Computed values

## Ba2YWO6(010) (C2/m), outermost layer O, subsurface 2 Ba, from the bulk band edges
r2SCAN+U results
surface electron affinity: 0.88 eV

## CuMgZnF6(001) (P4_2nm), outermost layer ZnF2, subsurface MgF2, from the bulk band edges
r2SCAN results
surface electron affinity: 5.12 eV